| formula | symmetry | method | result |
|---|---|---|---|
| Nb$_{2}$W$_{5}$ | R$\bar{3}$m | r2SCAN meta-GGA | unit-cell volume (hexagonal axes, Z = 3) 344.6 Å³ |
| α-CrO(OH) | R3m | DFT (PBE) | volume of the conventional unit cell (hexagonal axes) 105.6 Å³; number of atoms in the cell 12 |
| RhCu$_{7}$ | Fm$\bar{3}$m | HSE06 hybrid DFT | cell volume 391.7 Å³; number of atoms in the cell 32 |
| Ta$_{3}$MnB$_{7}$ | Cmcm | r2SCAN meta-GGA | volume of the conventional unit cell 395.1 Å³; number of atoms in the cell 44; volume per atom 8.980 Å³ |
| Ba$_{2}$TiNbO$_{6}$ | P4/mmm | MACE-MPA-0 (machine-learned potential) | unit cell volume 137.9 Å³; number of atoms in the cell 10 |
| Sc$_{2}$YGaN$_{4}$ | R3m | r2SCAN meta-GGA | cell volume (hexagonal axes, 24 atoms) 279.9 Å³ |
| DyY2Si6 | R-3m | PET-OMat-S (machine-learned potential) | cell volume (hexagonal axes, Z = 3) 516.0 Å³ |
| HfWCN | P3m1 | DFT (PBEsol) | unit-cell volume (Z = 1) 44.00 Å³ |
| KLiCu2Te2 | C2/m | r2SCAN meta-GGA | unit cell volume 586.3 Å³; number of formula units Z 4 |
| W$_{3}$VS$_{6}$Se$_{2}$ | P3m1 | rVV10 | volume of the conventional unit cell 229.4 Å³; number of formula units Z 1 |
| LuTaO$_{4}$ | P$\bar{4}$2$_{1}$m | r2SCAN meta-GGA | cell volume (Z = 2) 153.6 Å³ |
| W | Im$\bar{3}$m | DFT (PBE) | unit cell volume 32.24 Å³; number of atoms in the cell 2; volume per atom 16.12 Å³ |